Task: estimate the r2SCAN result for Sn2ThGeO8 (space group I-42m).
Answer: unit cell volume (Z = 2) 294.5 Å³